formula & symmetry & case & theory & cubic force at classical thermal amplitudes (% of harmonic) & 4ph percentage of the scattering rate of heat-carrying modes & Wigner coherence term as a percentage of total κL \\
\hline
FePS & P21/c & at 600 K & r²SCAN & 15 & 10 & 1 \\